DFT results

According to PBEsol+DMFT, rhombohedral Cr₃N₂ (space group R3̄c) has an electronic heat capacity coefficient γ of 16.080 mJ/(mol K²).
At the PBEsol+DMFT level, the (001) surface of MgNi4As2 (space group P42/mnm) (5.5 Å film) shows an electronic heat capacity coefficient γ of 22.617 mJ/(mol K²).
In the lab, Co (hex, P63/mmc) shows a Sommerfeld coefficient of 4.7 mJ/(mol K²). According to PBEsol+DMFT, Co (space group Fm-3m) has an electronic heat capacity coefficient γ of 10.78 mJ/(mol K²).
At the PBEsol+DMFT level, tetragonal YZr₂Co₂ (space group I4/mmm) shows an electronic heat capacity coefficient γ of 9.155 mJ/(mol K²).
According to PBEsol+DMFT, PdPtGe (space group P63mc) has an electronic heat capacity coefficient γ of 2.070 mJ/(mol K²).
At the PBEsol+DMFT level, tetragonal Ta₂MoPd (space group P4/mmm) shows an electronic heat capacity coefficient γ of 7.620 mJ/(mol K²).
According to PBEsol+DMFT, orthorhombic RuIrO₄(010) surface (space group Cmmm) (9.5 Å thin film) has an electronic heat capacity coefficient γ of 13.734 mJ/(mol K²).
According to PBEsol+DMFT, tetragonal Ti₂Cu₃ (space group P4/nmm) (+3.6% biaxial (001) strain at constant perpendicular cell length) has an electronic heat capacity coefficient γ of 14.125 mJ/(mol K²).